DFT results

1. PuAuSbH (P4/nmm): r²SCAN V/N 18.6 Å^3/atom
2. Cs₂Pb(SeO₃)₂ (R-3m): r²SCAN EFG tensor eigenvalue Vzz for Cs 1.74 ×10²¹ V/m², ηQ(Cs) 0.00, absolute value of eQV_zz/h at the cesium nucleus 0.144 MHz, highest nuclear quadrupole resonance frequency of cesium 0.031 MHz, EFG tensor eigenvalue Vzz for Pb 0.33 ×10²¹ V/m², ηQ(Pb) 0.00
3. rutile rhodium dioxide: r²SCAN temperature derivative of thermal pressure in the a direction at 300 K 2.8 MPa/K, temperature derivative of thermal pressure in the b direction at 300 K 2.8 MPa/K, thermal pressure slope ∂Pth/∂T along c at 300 K 3.1 MPa/K
4. ZnO (R3m): r²SCAN (remark: signs depend on the cell's orientation) piezoelectric strain coefficient d15 -12.9 pC/N, piezoelectric strain coefficient d22 1.7 pC/N, piezoelectric strain coefficient d31 -5.0 pC/N, piezoelectric strain coefficient d33 10.0 pC/N
5. Fr₂RbGdF₆ (Fm-3m): r²SCAN shifted to the HSE06 gap photon energy at which the direct absorption coefficient reaches 10 μm⁻¹ 9.21 eV, α at 589 nm (direct transitions only) 0.00 per μm, ideal solar cell efficiency for a 0.5 μm thick absorber with direct absorption only 0.0 %
6. CaTe₃O₈ (C2/c), electron carriers: HSE06+SOC 300 K Seebeck coefficient when doped to 1e+18 carriers per cubic centimeter -424 μV K⁻¹, 300 K Seebeck coefficient when doped to 1e+19 carriers per cubic centimeter -237 μV K⁻¹, 300 K Seebeck coefficient when doped to 1e+20 carriers per cubic centimeter -123 μV K⁻¹, 300 K Seebeck coefficient when doped to 1e+21 carriers per cubic centimeter -63 μV K⁻¹
7. La₂Pd₄Sn₃Bi (P-4m2): r²SCAN Fermi-level density of states 0.59 per eV per atom
8. Ge₇Si₂₅ (P1): r²SCAN band-gap shift per unit pressure -19.8 meV/GPa, computed hydrostatic deformation potential of the gap (dE_g/dlnV) 1.81 eV, computed slope of the minimum direct gap vs. ln(V/V0) 1.65 eV, bulk modulus (K) 91.6 GPa
9. Ca₆AuIn₂ (P4₂/mnm): r²SCAN Au 5d PDOS per atom integrated over occupied states 9.9, occupied Au 5d band center relative to the Fermi level -4.92 eV, In 5s PDOS per atom integrated over occupied states 1.6, occupied In 5s band center relative to the Fermi level -5.35 eV, In 5p PDOS per atom integrated over occupied states 3.8, occupied In 5p band center relative to the Fermi level -1.28 eV
10. 2-MnP4 (P-1), +2% biaxial strain in the (010) plane: HSE06 lowest zone-center optical phonon frequency (negative if imaginary) 176.0 cm^-1
11. ZrSnO₄ (Cmmm), calculated at 600 K: r²SCAN phonon thermal conductivity 13 W/m-K, lattice contribution to thermal conductivity in the isotopically pure limit 14 W/m-K, lattice thermal conductivity including grain-boundary scattering (100 nm grains) 9.4 W/m-K, phonon thermal diffusivity Dph 4.4 mm²/s, ρc_v 3.06 MJ/(m³ K), heat-capacity-weighted phonon–phonon linewidth in per cent of frequency 3.0
12. BaSr₂O₃ (P-3m1): r²SCAN computed energy gap 3.18 eV
13. WNi9Si2 (P4/mmm): r²SCAN R(450 nm) 58 %, R(550 nm) 61 %, R(633 nm) 65 %, R(650 nm) 65 %
14. ordered InP₀.₅Sb₀.₅ (Pm), neutral P vacancy defect (Vac_P) (site 1 of 3), calculated in a cell of 24 atoms: r²SCAN+rVV10 (remark: doubtful) net spin magnetisation per cell 0.110 μ_B, largest on-site spin moment 0.010 μ_B
15. YPt2B2C (I4/mmm): anisotropic Eliashberg theory in r²SCAN anisotropic Eliashberg Tc (r2SCAN) 20.1 K; vs experiment: superconducting temperature 10 K (LuNi2B2C type)
16. ThNb3O6 (P6322), (0001) surface: r²SCAN work function 2.86 eV
17. ordered Mg₀.₅Cd₀.₂₅Zn₀.₂₅S (I-42m): a model fitted to full electron-phonon transport (PBEsol, on bands fitted to HSE06's) n-type PF_max 3.4 μW/(cm K²)
18. KIn(SO₄)₂ (C2/m): r²SCAN formation energy from the elements -1.76 eV atom⁻¹
19. InAl3O6 (C2/m): SevenNet-0 (machine-learned potential) (remark: without LO-TO splitting) ω_max(Γ) 829 cm^-1
20. ScP₃O₉ (scandium metaphosphate) (Cc): r²SCAN elastic tensor component C11 116 GPa, elastic tensor component C12 25.6 GPa, elastic tensor component C13 14.6 GPa, elastic tensor component C22 99.9 GPa, elastic tensor component C23 31.9 GPa, elastic tensor component C33 85.0 GPa
21. ThOHCl (R-3m): rVV10 lowest zone-center optical phonon frequency (negative if imaginary) 64.82 cm^-1
22. La₂Pd₆GeB (R-3m): r²SCAN unscreened free-carrier plasma energy ħω_p 3.01 eV, lowest principal unscreened plasma frequency 2.41 eV, lowest volume plasmon energy Ep 10.72 eV, total solar absorptance of an opaque surface 47 %, VLT (10 nm film) 29 %, width of the hyperbolic frequency range 0.00 eV
23. BaOs₂P₂ (I4/mmm): r²SCAN bulk elastic modulus 105 GPa
24. Ti₄Cu₃Ga₂ (C2/m): r²SCAN mean atoms-in-molecules (AIM) charge on Ti 1.07 e, mean atoms-in-molecules (AIM) charge on Cu -0.87 e, mean atoms-in-molecules (AIM) charge on Ga -0.84 e